DFT-PBEsol predicts that hexagonal BaCuGe (space group No. 194) has a net moment per formula unit of 0.00 μB.

DFT-r2SCAN gives orthorhombic Fe<sub>3</sub>Co<sub>4</sub>Ni<sub>5</sub> (space group No. 47) (remark: another spin order may be lower) a net moment per formula unit of 18.96 μB.

r2SCAN+U predicts that monoclinic LiMnScF<sub>7</sub> (space group No. 9) (remark: the magnetic order is undecided) has a net moment per formula unit of 4.0 μB.

MS-PBEl gives cubic CrMn<sub>2</sub>Co (space group No. 225) (remark: doubtful) a net moment per formula unit of 4.99 μB.